Crystal; Space group; Functional; Result
MgZrIrIn; F-43m; r2SCAN; "volume of the unit cell 287.2 Å³; number of formula units Z 4"
Mo2CuBe3; R-3m; r2SCAN; volume of the unit cell (hexagonal axes, 18 atoms) 196.2 Å³
BaTiSi3O9; P-6c2; SCAN; volume of the unit cell (28 atoms) 373.0 Å³
PtCo3Si4; R3; PBEsol; "volume of the unit cell (hexagonal axes) 274.4 Å³; number of atoms in the cell 24"
TiIr2O6; C2/m; r2SCAN; "volume of the unit cell 188.5 Å³; number of formula units Z 2; volume per atom 10.47 Å³"
Li15CuNi4(PO4)8; P1; r2SCAN+U; "volume of the unit cell 645.0 Å³; number of atoms in the cell 60; volume per atom 10.75 Å³"
Cr6AlSiC4; P-6m2; PET-OMat-S (machine-learned potential); "volume of the unit cell 121.1 Å³; number of atoms in the cell 12; volume per atom 10.10 Å³"
cubic GaP; -; PBE; volume of the unit cell (Z = 4) 170.4 Å³
Zr2O; P-3m1; r2SCAN+rVV10; "volume of the unit cell 47.92 Å³; number of atoms in the cell 3"
Sn3S4Se2; Cm; r2SCAN+D3(BJ); "volume of the unit cell 433.0 Å³; number of atoms in the cell 18"
BaZn2(BO3)2; P212121; r2SCAN; "volume of the unit cell 555.7 Å³; number of atoms in the cell 44"
YNi5Al2; I4/mmm; PBEsol; "volume of the unit cell 204.3 Å³; number of formula units Z 2"
ThZr3Pt4; Pmm2; r2SCAN; volume of the unit cell (8 atoms) 164.6 Å³
La5In2Te2; Cmce; r2SCAN+rVV10; "volume of the unit cell 1195 Å³; number of formula units Z 4; volume per atom 33.19 Å³"
MnTiO2F2; I41md; r2SCAN+U; volume of the unit cell (Z = 4) 277.9 Å³
NbWSe4; P-6m2; GFN1-xTB (tight binding); "volume of the unit cell 110.0 Å³; number of formula units Z 1"